Calculated properties

compound	space group	system	method	remark	surface ionization potential [eV]
C2H7GdO8S	P-1	(010) surface, ending in H (out of HO) over C (out of CH2O), H2O (out of CH2O), H, C, O (out of HO) and H, from the bulk band edges	DFT-HSE06	-	7.9
tin vanadium sulfide (SnV4S8)	F-43m, no. 216	(210) surface plane, terminated by S over S (out of 3 S), V, 2 S (out of 3 S), V and Sn, from the bulk band edges	DFT-r2SCAN	-	5.5
PrY3S6	P21/m	(100) surface, ending in S over Y, from the bulk band edges	DFT-r2SCAN	4f levels left out	5.3
Mg2C3	Pnnm	(001) surface, 7.4 Å film	DFT-r2SCAN	-	3.8